Simulation summary

formula & symmetry & theory & result \\
\hline
KNaVF6 & P4/nmm & r2SCAN & unit cell volume 280.1 Å³; number of atoms in the cell 18; volume per atom 15.56 Å³ \\
tetragonal Hf$_4$CaSrSn$_2$O$_{12}$ & I4/mmm, tetragonal & MACE-MPA-0 (machine-learned potential) & volume of the unit cell 572.7 Å³; number of formula units Z 2 \\
orthorhombic Sn$_2$Ba$_3$O$_7$ & Cmmm, orthorhombic & r2SCAN & unit-cell volume (Z = 2) 377.9 Å³ \\
cubic CdRbF$_3$ & - & SCAN & conventional cell volume 85.15 Å³; number of atoms in the cell 5 \\
cubic TlCu$_7$ & Fm$\bar{3}$m, cubic & r2SCAN-L & conventional cell volume (Z = 4) 426.2 Å³ \\
orthorhombic RuYGe & Pnma, orthorhombic & r2SCAN & unit cell volume 223.7 Å³; number of formula units Z 4 \\
orthorhombic Al$_2$Sr$_2$Se$_5$ & Ima2, orthorhombic & r2SCAN & volume of the unit cell 954.7 Å³; number of atoms in the cell 36; volume per atom 26.52 Å³ \\
orthorhombic NiCo & Pnma, orthorhombic & PET-OMat-S (machine-learned potential) & volume of the unit cell (8 atoms) 86.22 Å³ \\
PbHgS2 & P3m1 & PET-MAD-S 1.6 (machine-learned potential) & volume of the conventional unit cell (Z = 1) 123.0 Å³; volume per atom 30.74 Å³ \\
monoclinic Ba$_6$S$_5$Te & C2/m, monoclinic & HSE06 & volume of the conventional unit cell 831.2 Å³; number of atoms in the cell 24 \\
cubic NbWSrKO$_6$ & F$\bar{4}$3m, cubic & SevenNet-l3i5 (machine-learned potential) & volume of the unit cell 541.7 Å³; number of formula units Z 4; volume per atom 13.54 Å³ \\
orthorhombic MoNb$_2$ZrS$_8$ & Imm2, orthorhombic & rev-vdW-DF2 & cell volume 469.2 Å³; number of formula units Z 2 \\